DFT results

tetragonal TaTiSi [P4/nmm] by HISS => density of states within about 0.2 eV of the Fermi energy 0.386 states/eV per atom
monoclinic Mg7Ga5 [C2/m] by DFT-r2SCAN (remark: elastically unstable) => ρ 3.65 g/cm³
monoclinic SrHOI [C2/m], on the lattice of SrHOBr by PBEsol+D3(BJ) => calculated minimum direct band gap 4.273 eV
tetragonal Ta4WIr5 [P4/mmm] by DFT-r2SCAN => formation enthalpy -0.57 eV per atom
monoclinic BeP2 (beryllium diphosphide) [C2/c], (11-1) slab, Be3P3 termination above BeP5, from the bulk band edges by DFT-r2SCAN => surface electron affinity χ 4.03 eV
barium tungstate-II, (100) slab, O termination above O, O, O and Ba2W2, from the bulk band edges by DFT-r2SCAN => E_vac − E_VBM 7.18 eV
MgZnSSe [Pm], +0.8% biaxial strain in the (001) plane by DFT-r2SCAN => average volume per atom 22.9 Å³/atom
rhombohedral NaCd6F12 [R-3] by DFT-r2SCAN => wavelength at the reflectance minimum 550 nm, reflectance at the dip 0.0 %
trigonal Hf2N (dihafnium nitride) [P-3m1] by DFT-r2SCAN => average volume per atom 15.5 Å³/atom
orthorhombic PrIr2B2 [Fddd] by DFT-r2SCAN => wavelength at the reflectance minimum 700 nm, reflectance at the dip 35 %
Bi2S6O21 [P-1], Sn on Bi's site, site 2i at 0.09 0.09 0.27 by r2SCAN+rVV10 with HSE06 band edges => zero-phonon line for electron capture in charge state 0 3.73 eV, reorganisation energy λ for electron capture by a centre of charge 0 1.38 eV, average vibrational quantum for electron capture by a centre of charge 0 75 meV, classical energy barrier to non-radiative electron capture by the defect in charge state 0 1.00 eV, Eem (radiative e⁻ capture, initial charge 0) 2.35 eV, emission FWHM at 300 K for electron capture in charge state 0 0.80 eV
tetragonal Cs3CrO8 [I-42m] by DFT-r2SCAN => total magnetic moment per atom 0.08 Bohr magnetons per atom
orthorhombic Sr3AlSb3 [Cmce], missing Sb atom (V_Sb), site 16g at 0.16 0.21 0.62, in the growth that favours it most by r2SCAN+rVV10 with HSE06 band edges (remark: further charges may be stable) => formation energy for EF in the middle of the band gap 1.71 eV
AgCu2GeF8 [P-1] by DFT-HSE06 => largest sphere-integrated Cu moment magnitude 0.43 μB
monoclinic Ba2YUS6 [P21/c] by r2SCAN+rVV10 => absolute value of the spin moment μS at the U site (SOC included) 1.06 μB
Cu3(TeO3)Cl3 [P-1] by DFT-r2SCAN => spacing between the uppermost valence band and the next one of like spin 0.00 eV
monoclinic LaY7O12 [C2/c], Cl-on-O substitution (Cl_O), site 8f at 0.13 0.36 0.03 by r2SCAN with HSE06 band edges => unpaired electron count at charge +1 0.00, unpaired electron count at charge 0 1, unpaired electron count at charge -1 0.00
γ-titanium aluminide [P4/mmm], -3% uniaxial strain along [001] by optB88-vdW => calculated E_gap 0.00 eV; vs observed: unstrained TiAl (phase not stated): band gap = 0 eV (metallic, no gap)
monoclinic ZrTaTi2Si4 [Pm] by PET-OMAD-S (machine-learned potential) => arithmetic mean of the Voigt and Reuss shear moduli 97.37 GPa, modulus of elasticity (Hill average) 241.3 GPa, Poisson's ratio (Hill) 0.239, vL (polycrystal) 6.611 km s⁻¹, polycrystalline shear wave velocity 3.871 km s⁻¹, θD from the mean sound velocity 514.3 K
tetragonal MnGaSn [I4mm] by r2SCAN+SOC (remark: not the ground state) => total magnetic moment per atom 0.82 Bohr magnetons per atom
monoclinic KSc5S8 [C2/m] by DFT-r2SCAN (remark: has imaginary modes; without LO-TO splitting) => highest optical phonon frequency at Γ 387 cm^-1
hexagonal Ca3GaN3 [P63/m] by DFT-r2SCAN (remark: without LO-TO splitting) => highest optical phonon frequency at Γ 632 cm^-1
tetragonal ZnBeS2 [I-42d], (102) slab by DFT-r2SCAN => E_vac − E_VBM 6.56 eV
ordered Hf0.5Zr0.5O2 [Pc], F-H pair (F_O–H_i), an ordered alloy by DFT-HSE06 => metastable (-/2-) charge transition level above the VBM 4.90 eV, metastable (-/2-) charge transition level below the CBM 0.69 eV